Computed values

| Formula | Space group | Case | Functional | Remark | Result |
|---|---|---|---|---|---|
| BaAuIn2 | Cmcm | - | r2SCAN | - | electric field gradient Vzz at Ba 10.2 ×10²¹ V/m²; EFG asymmetry (Ba) 0.69; absolute value of eQV_zz/h at the barium nucleus 58.2 MHz; Ba NQR frequency ν_NQR (highest line) 31.3 MHz; electric field gradient Vzz at In 6.63 ×10²¹ V/m²; EFG asymmetry (In) 0.57 |
| Cs2OsO2Cl4 | I4/mmm | - | r²SCAN+rVV10 | - | Cl 3p electron count per atom (filled states) 5.5; band center ε_3p − E_VBM of occupied Cl states -2.34 eV |
| Sr2Ca6Ir | Fm-3m | - | r2SCAN | - | elastic stiffness constant C11 23.8 GPa; elastic stiffness constant C12 13.0 GPa; elastic stiffness constant C44 14.1 GPa |
| Ca4AsPO | I4mm | vacant O site | r²SCAN with HSE06 band edges | further charges may be stable | zero-phonon line for hole capture in charge state 0 1.42 eV; structural relaxation energy after a defect of charge 0 captures a hole 0.34 eV; average vibrational quantum for hole capture by a center of charge 0 39 meV; lower limit of the Huang-Rhys parameter for hole capture at q = 0 8.7; classical barrier height Eb for nonradiative h⁺ capture at q = 0 0.86 eV; PL peak position for radiative hole capture by the 0 charge state 1.08 eV |
| LaNiP2 | I-4m2 | - | r2SCAN | - | plasma energy ħω_p 4.03 eV; root mean square (RMS) electron velocity on the Fermi surface 5.22 ×10⁵ m/s; ρ0 × λ 16.0 ×10⁻¹⁶ Ω m²; lowest plasma frequency ωp 3.82 eV; max. plasma freq. 4.41 eV; electrical resistivity times electron mean free path (ρ·λ) for transport along the best axis 13.1 ×10⁻¹⁶ Ω m² |
| AcSF | P4/nmm | Ce substituting for Ac | HSE06 | - | (+1/0) defect level above the top of the valence band 0.10 eV; donor ionization energy (+1/0) 2.82 eV |
| La3Pd4Ga4 | Immm | - | r2SCAN | - | interband ε2 at 3 eV 12; interband ε2 at 5 eV 6.9 |
| Na2ZnSiTe4 | I-42m | - | r²SCAN+rVV10 | - | electric field gradient Vzz at Na 0.34 ×10²¹ V/m²; EFG asymmetry (Na) 0.70; absolute value of eQV_zz/h at the sodium nucleus 0.851 MHz; Na NQR frequency ν_NQR (highest line) 0.459 MHz; electric field gradient Vzz at Zn -0.86 ×10²¹ V/m²; EFG asymmetry (Zn) 0.00 |